Simulation summary

Q: What does PET-OMat-S (machine-learned potential) give for Pb4Mg2Ge2SeS7 in Fmm2, orthorhombic (remark: doubtful: the cell and its end members may not have kept one structure)?
A: The ΔE_mix vs. Pmm2 Pb2MgGeS4 and Pmm2 Pb2MgGeSe4 is 2.964 meV atom⁻¹.